DFT results

According to PBEsol+DMFT, tetragonal AlNi$_{3}$Te$_{4}$ in I$\bar{4}$2m, #121 has a Sommerfeld constant of 21.464 mJ/(mol K²).
According to PBEsol+DMFT, the (100) surface of LaRhNiP2 in P4/nmm (6.1 Å film) has a Sommerfeld constant of 6.990 mJ/(mol K²).